[HSE06 hybrid DFT] AgAuNiSn [P3m1, trigonal]: conventional cell volume = 70.68 Å³, number of formula units Z = 1
[DFT (PBEsol)] MnP-type PdGe: conventional cell volume = 126.5 Å³, number of atoms in the cell = 8
[r2SCAN meta-GGA] Ba₂La₂ZnW₂O₁₂ [R-3, rhombohedral]: conventional cell volume (hexagonal axes, Z = 3) = 771.8 Å³
[DFT (PBEsol)] Bi₂Ge₂Se₇ [C2/m, monoclinic]: conventional cell volume (Z = 2) = 649.2 Å³
[r2SCAN meta-GGA] Pd₂B [Pnnm, orthorhombic]: conventional cell volume = 76.41 Å³, number of formula units Z = 2
[r2SCAN meta-GGA] ScZr₂ [P6/mmm, hexagonal]: conventional cell volume = 69.06 Å³, number of atoms in the cell = 3
[DFT (PBE)] HfNbC₂ [P-3m1, trigonal]: conventional cell volume = 50.47 Å³, number of atoms in the cell = 4, volume per atom = 12.62 Å³
[vdW-DF2] Hf₃Zr₂SSe₉ [P3m1, trigonal]: conventional cell volume = 418.1 Å³, number of formula units Z = 1